First-principles data

* DyBi₂O₄Cl in P4/mmm: r2SCAN nearest neighbours (Bi–O) 2.23 Å, nearest neighbours (Dy–O) 2.37 Å, nearest neighbours (Bi–Cl) 3.38 Å
* BaV₂TeO₈ in P2₁/c, molybdenum dopant on a vanadium site, 4e site (0.49, 0.16, 0.41): r2SCAN with HSE06 band edges zero phonon line (hole capture at charge 0) 2.57 eV, relaxation energy (hole capture at charge 0) 1.11 eV, mean phonon energy (hole capture at charge 0) 70 meV, emission peak if radiative (hole capture at charge 0) 1.46 eV, emission width at 300 K (hole capture at charge 0) 0.70 eV
* V₆MoCr in Cmmm: r2SCAN nearest neighbours (V–Cr) 2.55 Å, nearest neighbours (V–Mo) 2.56 Å, nearest neighbours (V–V) 2.56 Å
* Rb2ThBr5Cl in I4mm: r2SCAN+rVV10 electron density of states mass 8.4 m_e, effective density of conduction states at 300 K 6.1e+20 per cm³, distance to the next conduction band 0.19 eV, hole mass 1.8 m_e, hole density of states mass 6.1 m_e, effective density of valence states at 300 K 3.8e+20 per cm³
* Y2PdN2 in I4/mmm: r2SCAN states at the Fermi level per eV per atom of its element (Y 4d) 0.009, states at the Fermi level per eV per atom of its element (Pd 4d) 0.019, states at the Fermi level per eV per atom of its element (N 2p) 0.006
* GaGeH₃CO₃ in P3̄1c: HSE06 calculated least direct gap 5.58 eV
* AgAl₄ in Immm: r2SCAN electrons per atom (filled shells, Ag 4d) 9.7, band centre from the Fermi level (filled shells, Ag 4d) -5.94 eV, electrons per atom (filled shells, Al 3p) 2.2, band centre from the Fermi level (filled shells, Al 3p) -4.46 eV
* LiCeF4 in I41/a: HSE06 calculated band gap 4.75 eV